| Compound | Space group | System | Method | Remark | Result |
|---|---|---|---|---|---|
| Cs3Pr2PmS6 | C2/m | interstitial H, in the growth that favours it most | r2SCAN+rVV10 with HSE06 band edges | - | defect formation enthalpy with the Fermi energy at midgap 1.30 eV |
| tetragonal Cu2GaAlTe4 | I-4 | V_{Cu} | a hydrogen-like model (on r2SCAN+rVV10's band mass) | a hydrogen-like estimate | acceptor transition level of the defect above the valence band maximum (HSE06) 0.04 eV; deepest defect level from the nearest band edge (HSE06) 0.04 eV |
| rhombohedral NaSr3RhO6 | R-3c | - | r2SCAN meta-GGA | - | O quadrupolar coupling constant CQ (absolute value) 5.67 MHz; frequency of the uppermost O NQR line 1.66 MHz |
| tetragonal Pt2RhIn | I-4m2 | - | r2SCAN meta-GGA | - | Pt 5d contribution to N(EF) in states per eV per Pt atom 0.96; Rh 4d contribution to N(EF) in states per eV per Rh atom 1.67; In 5s contribution to N(EF) in states per eV per In atom 0.052; In 5p contribution to N(EF) in states per eV per In atom 0.20 |